Simulation summary

monoclinic Cu2Sb2Se5 (space group C2/m, monoclinic) by r²SCAN+rVV10 => copper 3d density of states at the Fermi energy per eV per copper atom 0.56, antimony 5s density of states at the Fermi energy per eV per antimony atom 0.059, antimony 5p density of states at the Fermi energy per eV per antimony atom 0.10, selenium 4p density of states at the Fermi energy per eV per selenium atom 0.63
trigonal Mg2BeTa6O11 (space group P3m1, trigonal) by r2SCAN => V/N 11.3 A^3/atom
monoclinic La4RuZn (space group C2/c, monoclinic) by r2SCAN => unscreened free-electron (Drude) plasma energy 1.93 eV, lowest unscreened intraband plasma energy over electric-field directions 1.73 eV, lowest volume plasmon energy E_p 11.02 eV, α_s (opaque sample) 44 %, visible light transmittance of a 10 nm film 27 %, spectral width of the hyperbolic regime 0.00 eV
hexagonal Ta6NiGa2 (space group P-62m, hexagonal) by r2SCAN => nickel electric field gradient (V_zz) -0.26 ×10²¹ V/m², η of the EFG at Ni 0.00, absolute value of eQV_zz/h at the nickel nucleus 1.04 MHz, highest ν_NQR(Ni) 0.518 MHz, gallium electric field gradient (V_zz) 5.50 ×10²¹ V/m², η of the EFG at Ga 0.00